Computed values

Task: estimate the r2SCAN+rVV10 with HSE06 band edges result for Sc on the Be site in SiS2-type beryllium chloride.
Answer: ZPL energy for hole capture by the 0 charge state 4.32 eV, lattice relaxation energy for hole capture by the 0 charge state 0.58 eV, mean phonon energy ħω for hole capture at q = 0 45 meV, lower bound on the HR factor for hole capture at charge 0 13.0, classical barrier for nonradiative hole capture in charge state 0 6.03 eV and photoluminescence peak energy for radiative recombination of a valence-band hole with the defect in charge state 0 3.74 eV

Task: estimate the HSE06 + spin-orbit coupling result for holes in the valence band of IrPTe [Pbca].
Answer: thermopower at 900 K for a doping level of 1e+18 cm⁻³ 703 μV/K, thermopower at 900 K for a doping level of 1e+19 cm⁻³ 505 μV/K, thermopower at 900 K for a doping level of 1e+20 cm⁻³ 307 μV/K and thermopower at 900 K for a doping level of 1e+21 cm⁻³ 119 μV/K

Task: estimate the r2SCAN meta-GGA result for Mg7BeC16 [Cm] (near pair).
Answer: pairwise interaction energy ΔE_int (positive = repulsive) -0.542 eV

Q: What does r2SCAN meta-GGA give for MgW2Rh9 [P4/mmm]?
A: The shortest W–Rh distance is 2.61 Å, the Rh–Rh nearest-neighbor distance is 2.68 Å and the shortest Mg–Rh distance is 2.72 Å.

Task: estimate the HSE06 + spin-orbit coupling result for the interface of InxGa1−xN (x = 0.125) with InxGa1−xN (x = 0.375), (0001) orientation, at the in-plane lattice constant of In0.375Ga0.625N.
Answer: conduction band offset ΔEc (positive if lower in In0.125Ga0.875N) -0.438 eV, calculated band gap Eg of In0.125Ga0.875N 2.41 eV and calculated band gap Eg of In0.375Ga0.625N 1.87 eV

Q: What does TPSS give for Hf2OsPdP2 [P-4m2]?
A: The density of states N(E) averaged over approximately EF ± 0.2 eV is 0.025 states/eV per atom.

Q: What does r2SCAN shifted to the HSE06 gap give for Rb6CdF8 [Fm-3m]?
A: The direct optical absorption onset E_onset at 10 μm⁻¹ is 7.92 eV, the linear absorption coefficient (direct transitions, 589 nm) is 0.00 per μm and the photovoltaic efficiency limit of a 0.5 μm film from direct optical transitions is 0.0 %.

Q: What does HSE06 + spin-orbit coupling give for NiSi3P4 [I-42m]?
A: The σ/τ at zero doping and T = 600 K is 0.0025 ×10¹⁸ per Ω m s and the σ/τ at zero doping and T = 900 K is 0.087 ×10¹⁸ per Ω m s.

Q: What does PBEsol+DMFT give for WNb2S6 [P-6m2]?
A: The maximum long-time d-shell magnetic moment in the paramagnetic phase is 0.222 μB, the max. instantaneous d moment is 1.688 μB and the quasiparticle mass renormalization is 1.134.

Q: What does DFT (PBEsol) give for LaRuCoSi2 [I-4m2]?
A: The stiffness matrix element C33 is 172.4 GPa, the stiffness matrix element C44 is 94.13 GPa, the Poisson's ratio (Voigt–Reuss–Hill average) is 0.244, the aggregate compressional wave velocity VP is 5.891 km s⁻¹, the shear sound speed (polycrystalline) is 3.429 km s⁻¹ and the θD from the mean sound velocity is 445.0 K.

Q: What does GW (G0W0@r2SCAN) give for Cr(SO4)F [C2/c]?
A: The calculated Eg (direct) is 5.02 eV, the calculated Eg^SOC is 4.97 eV, the quasiparticle weight at the valence band maximum is 0.74 and the spectral weight of the quasiparticle peak at the CBM is 0.73.

Q: What does DFT (PBEsol) give for BaSr2O3 [Immm] (Imm2 ordering)?
A: The average volume per atom is 18.1 Å3/atom.